Computed values

| formula | space group | functional | result |
|---|---|---|---|
| Pb5SnSe6 | C2/m, no. 12 | r²SCAN+rVV10 | hole effective mass at 8° from the c axis 0.12 mₑ; hole effective mass along the b axis 0.13 mₑ; hole effective mass at 8° from the normal to the bc plane 0.14 mₑ |
| Cs2NaCoH6 | P-3m1 | r2SCAN meta-GGA | hole effective mass in the ab plane 36 mₑ |
| BaLaGaO4 | P21/m, no. 11 | r2SCAN meta-GGA | hole effective mass along the b axis 0.83 mₑ; hole effective mass at 9° from the normal to the bc plane 11 mₑ; hole effective mass at 9° from the c axis 48 mₑ |
| Al2V4O9 | C2/c, no. 15 | r²SCAN+U | hole effective mass along the b axis 4.9 mₑ; hole effective mass along [001] 17 mₑ |